Simulation summary

Q: What does rigid-ion Morse (force field) give for Si2GeO6 [C2]?
A: The cell volume (Z = 2) is 247.4 Å³.

Q: What does r2SCAN give for InB$_{3}$P$_{3}$As [Cm, no. 8]?
A: The cell volume is 246.6 Å³ and the number of atoms in the cell is 16.

Task: estimate the PBE result for FePtPd$_{3}$Ni$_{3}$ [P-4m2, no. 115].
Answer: cell volume 107.6 Å³, number of atoms in the cell 8 and volume per atom 13.45 Å³

Task: estimate the r2SCAN result for Ti$_{2}$CoIn [P-1, no. 2].
Answer: cell volume 133.6 Å³, number of formula units Z 2 and volume per atom 16.69 Å³

Task: estimate the r2SCAN result for Sc4RuGa [P4/mmm].
Answer: cell volume (6 atoms) 120.5 Å³

Q: What does r2SCAN give for LaRhAlSi [Cmcm]?
A: The cell volume is 320.5 Å³, the number of formula units Z is 4 and the volume per atom is 20.03 Å³.

Q: What does r²SCAN+rVV10 give for Ba$_{2}$NiAg$_{3}$Si$_{2}$ [P3m1, no. 156]?
A: The cell volume is 187.6 Å³, the number of formula units Z is 1 and the volume per atom is 23.45 Å³.

Q: What does r²SCAN+rVV10 give for BaRu$_{2}$Si [Cmcm, no. 63]?
A: The cell volume is 321.0 Å³ and the number of formula units Z is 4.